DFT results

Task: estimate the r²SCAN result for BaSi(PO4)2 in R-3m.
Answer: distance to the next valence band 0.00 eV

Task: estimate the rev-vdW-DF2 result for monoclinic SrBi<sub>2</sub>O<sub>4</sub> (strontium bismuth oxide) in C2/m, no. 12.
Answer: formation energy -1.89 eV per atom

Task: estimate the r²SCAN result for orthorhombic intermetallic YMg<sub>5</sub>Pd in Cmcm, no. 63 (remark: metallic, and in good metals electrons carry most of the heat).
Answer: bulk over shear modulus 2.25, longitudinal sound speed 4.95 km/s, transverse sound speed 2.61 km/s, mean sound speed 2.92 km/s, Debye temperature 310 K and minimum lattice thermal conductivity 0.72 W/(m K)

Task: estimate the HSE06 result for tetragonal Rb<sub>2</sub>TiCl<sub>4</sub>Br<sub>2</sub> in I4/mmm, no. 139 (remark: doubtful: it includes the strain energy of another functional's geometry).
Answer: formation energy -1.87 eV per atom

Q: What does r2SCAN+rVV10 give for amorphous Zr54Al23Sc23 oxide (remark: a learned potential made the glass)?
A: The Cahill-Pohl minimum thermal conductivity at 300 K is 1.2 W/(m K), the Cahill-Pohl minimum thermal conductivity at high temperature is 1.4 W/(m K), the longitudinal speed of sound is 6.38 km/s and the transverse speed of sound is 3.44 km/s.

Q: What does r²SCAN give for orthorhombic Mg<sub>14</sub>CdZnO<sub>16</sub> (magnesium cadmium zinc oxide) in Pmmm, no. 47 (for T = 600 K)?
A: The lattice thermal conductivity (a) is 8.4 W/(m K), the lattice thermal conductivity (b) is 8.2 W/(m K) and the lattice thermal conductivity (c) is 7.4 W/(m K).

Q: What does r²SCAN give for monoclinic intermetallic Sc<sub>5</sub>TiGa<sub>6</sub> in C2/m, no. 12?
A: The mean Bader basin volume (Sc) is 12.2 Å³, the mean Bader basin volume (Ti) is 13.3 Å³ and the mean Bader basin volume (Ga) is 23.8 Å³.

Task: estimate the r2SCAN shifted to the HSE06 gap result for K2Pt(CN)4Cl2 in P21/c.
Answer: refractive index at 589 nm (along c) 1.71, refractive index at 589 nm (perpendicular to the bc plane) 1.76 and refractive index at 589 nm (along b) 1.80